{"compound": "DyAlO3", "space_group": "Pnma", "method": "r²SCAN+rVV10", "volume of the conventional unit cell [Å³]": 201.2, "number of formula units Z": 4}
{"compound": "TiNbNi₂Zn₂", "space_group": "P3̄m1", "method": "PET-OMat-S (machine-learned potential)", "volume of the conventional unit cell [Å³]": 82.73, "number of atoms in the cell": 6, "volume per atom [Å³]": 13.79}
{"compound": "Ga₂Al₂BP₅", "space_group": "R3m", "method": "GFN1-xTB (tight binding)", "volume of the conventional unit cell (hexagonal axes) [Å³]": 599.0, "number of formula units Z": 3}
{"compound": "Hf₃Rh₄HgCd", "space_group": "I4mm", "method": "r²SCAN+rVV10", "volume of the conventional unit cell (Z = 2) [Å³]": 312.8}